Calculated properties

At the PET-OMat-S (machine-learned potential) level, CrGeN2 [P63/mmc, #194] shows a lowest zone-centre optic mode frequency (negative when imaginary) of 71.31 cm-1.